HISS gives Ba2Au4InSi3 [P-4m2] a unit cell volume (Z = 1) of 222.0 Å³.